DFT results

| Compound | Symmetry | Theory | Result |
|---|---|---|---|
| C7H6N2S2 | P21/c | r2SCAN+rVV10 | unit cell volume 736.4 Å³; number of atoms in the cell 68 |
| SrZnC2N4 | I41/acd | r2SCANh | cell volume (64 atoms) 819.8 Å³; volume per atom 12.81 Å³ |
| Cu2GeSTe2 | Imm2 | BEEF-vdW | conventional cell volume (Z = 2) 302.4 Å³; volume per atom 25.20 Å³ |
| Ga3PdSc3Ge2 | P-62m | r²SCAN | unit cell volume (9 atoms) 156.6 Å³; volume per atom 17.40 Å³ |